First-principles data

At the r²SCAN with HSE06 band edges level, an Au-for-La substitution (AuLa) in hexagonal La2O3 [No. 164] (remark: further charges may be stable) shows a number of unpaired electrons per defect of charge +3 of 1, a number of unpaired electrons per defect of charge +2 of 0.00, a number of unpaired electrons per defect of charge 0 of 0.00, a number of unpaired electrons per defect of charge -2 of 0.00 and a number of unpaired electrons per defect of charge -4 of 0.00.